Computed values

G₀W₀@r2SCAN, before the exciton run on MgCN2 (R-3m) finished: computed G₀W₀ quasiparticle gap (excitonic effects neglected) = 6.74 eV
DFT (r2SCAN) run on fcc Fe (Fm-3m) finished: max. atomic moment = 2.93 Bohr magnetons, saturation magnetic polarisation Js = 2.70 T, magnitude of the spin polarization at the Fermi level = 65 %, magnetic energy difference ΔE = E_other − EFM (lowest-energy other order) = 66 meV per magnetic atom [observed: ordered moment = 0.7 μB (fcc, for Fe, metastable fcc phase); Fe (fcc, Fm-3m): saturation moment per atom = 2.5 μB (film, metastable fcc, epitaxial, high-spin, lattice constant 3.65 A)]
DFT (PBEsol) run on CuNb (P63/mmc) (remark: doubtful) finished: density of states N(E) averaged over approximately EF ± 0.2 eV = 0.608 states/eV per atom, Fermi velocity averaged over the Fermi surface = 2.693 10⁵ m/s
r2SCAN+D4 run on (P4S4)(NH3)2 (P1) finished: net magnetic moment μ = 0.00 μ_B/atom